Simulation summary

Q: What does DFT-r2SCAN give for cubic double perovskite Ba2ZnUO6?
A: The energy above the convex hull is 5 meV atom⁻¹, the E_coh per atom is 5.83 eV atom⁻¹, the ρ is 7.56 g/cm^3 and the formation energy E_f calculated with spin–orbit coupling (SOC) is -3.048 eV atom⁻¹.

Task: estimate the DFT-r2SCAN result for La2Au3Zn (Fmmm, orthorhombic).
Answer: ρ × λ (worst axis) 16.8 ×10⁻¹⁶ Ω m²

Q: What does DFT-r2SCAN give for PdAg2Ga8 (C2/m, monoclinic)?
A: The real dielectric function ε_1(633 nm) is -24 and the imaginary part of the dielectric function at 633 nm is 34.

Task: estimate the r2SCAN+rVV10 result for C28H28N4O2S2 (P-1, triclinic).
Answer: C11 12.7 GPa, C12 9.5 GPa, C13 7.0 GPa, C22 20.6 GPa, C23 15.1 GPa and C33 24.2 GPa